## MgMnTeO$_{6}$ in P312, No. 149
r2SCAN+U results
isochoric heat capacity (50 K): 12.6 J/(mol K)
isochoric heat capacity (100 K): 47.7 J/(mol K)
isochoric heat capacity (200 K): 115.2 J/(mol K)
isochoric heat capacity (298 K): 157.5 J/(mol K)
isochoric heat capacity (600 K): 203.4 J/(mol K)
isochoric heat capacity (1000 K): 216.0 J/(mol K)

## HgCd3S4 in P-43m
r2SCAN+rVV10 results
isochoric heat capacity (50 K): 75.2 J/(mol K)
isochoric heat capacity (100 K): 123.2 J/(mol K)
isochoric heat capacity (200 K): 171.2 J/(mol K)
isochoric heat capacity (298 K): 185.6 J/(mol K)
isochoric heat capacity (600 K): 196.0 J/(mol K)
isochoric heat capacity (1000 K): 198.4 J/(mol K)

## CaAl$_{2}$Sb$_{2}$O$_{7}$ in R32, No. 155
DFT (r2SCAN) results
isochoric heat capacity (50 K): 43 J/(mol K)
isochoric heat capacity (100 K): 100 J/(mol K)
isochoric heat capacity (200 K): 174 J/(mol K)
isochoric heat capacity (298 K): 220 J/(mol K)
isochoric heat capacity (600 K): 272 J/(mol K)
isochoric heat capacity (1000 K): 289 J/(mol K)

## Sr6InCr(BO3)6 in R-3
r2SCAN+U results
isochoric heat capacity (50 K): 86 J/(mol K)
isochoric heat capacity (100 K): 243 J/(mol K)
isochoric heat capacity (200 K): 432 J/(mol K)
isochoric heat capacity (298 K): 538 J/(mol K)
isochoric heat capacity (600 K): 688 J/(mol K)
isochoric heat capacity (1000 K): 752 J/(mol K)

## YCuS2 in P3m1
DFT (r2SCAN) results
isochoric heat capacity (50 K): 26.0 J/(mol K)
isochoric heat capacity (100 K): 57.2 J/(mol K)
isochoric heat capacity (200 K): 84.0 J/(mol K)
isochoric heat capacity (298 K): 92.0 J/(mol K)
isochoric heat capacity (600 K): 97.6 J/(mol K)
isochoric heat capacity (1000 K): 99.2 J/(mol K)

## Ag$_{6}$(PF$_{6}$)F$_{6}$ in R$\bar{3}$, No. 148
DFT (r2SCAN) results
isochoric heat capacity (50 K): 169 J/(mol K)
isochoric heat capacity (100 K): 262 J/(mol K)
isochoric heat capacity (200 K): 359 J/(mol K)
isochoric heat capacity (298 K): 405 J/(mol K)
isochoric heat capacity (600 K): 452 J/(mol K)
isochoric heat capacity (1000 K): 466 J/(mol K)

## LaCr4Al8 in I4/mmm
DFT (r2SCAN) results
isochoric heat capacity (50 K): 42 J/(mol K)
isochoric heat capacity (100 K): 150 J/(mol K)
isochoric heat capacity (200 K): 257 J/(mol K)
isochoric heat capacity (298 K): 291 J/(mol K)
isochoric heat capacity (600 K): 316 J/(mol K)
isochoric heat capacity (1000 K): 321 J/(mol K)

## Ba$_{4}$OF$_{6}$ in P4$_{2}$/nmc, No. 137
DFT (r2SCAN) results
isochoric heat capacity (50 K): 74 J/(mol K)
isochoric heat capacity (100 K): 164 J/(mol K)
isochoric heat capacity (200 K): 234 J/(mol K)
isochoric heat capacity (298 K): 255 J/(mol K)
isochoric heat capacity (600 K): 270 J/(mol K)
isochoric heat capacity (1000 K): 273 J/(mol K)

## pyrite-type SiP2 in Pa-3
DFT (r2SCAN) results
isochoric heat capacity (50 K): 3.9 J/(mol K)
isochoric heat capacity (100 K): 21.3 J/(mol K)
isochoric heat capacity (200 K): 49.5 J/(mol K)
isochoric heat capacity (298 K): 61.5 J/(mol K)
isochoric heat capacity (600 K): 71.1 J/(mol K)
isochoric heat capacity (1000 K): 73.5 J/(mol K)

## CdV2O6 in C2/m
DFT (r2SCAN) results
isochoric heat capacity (50 K): 32.4 J/(mol K)
isochoric heat capacity (100 K): 75.6 J/(mol K)
isochoric heat capacity (200 K): 133.2 J/(mol K)
isochoric heat capacity (298 K): 164.7 J/(mol K)
isochoric heat capacity (600 K): 203.4 J/(mol K)
isochoric heat capacity (1000 K): 216.0 J/(mol K)

## Rh$_{3}$Te$_{2}$ in Cmcm, No. 63
DFT (r2SCAN) results
isochoric heat capacity (50 K): 47.5 J/(mol K)
isochoric heat capacity (100 K): 92.0 J/(mol K)
isochoric heat capacity (200 K): 115.0 J/(mol K)
isochoric heat capacity (298 K): 120.0 J/(mol K)
isochoric heat capacity (600 K): 123.5 J/(mol K)
isochoric heat capacity (1000 K): 124.5 J/(mol K)

## SrPdAs in P6$_{3}$/mmc, No. 194
DFT (r2SCAN) results
isochoric heat capacity (50 K): 34.8 J/(mol K)
isochoric heat capacity (100 K): 57.9 J/(mol K)
isochoric heat capacity (200 K): 69.6 J/(mol K)
isochoric heat capacity (298 K): 72.3 J/(mol K)
isochoric heat capacity (600 K): 74.1 J/(mol K)
isochoric heat capacity (1000 K): 74.7 J/(mol K)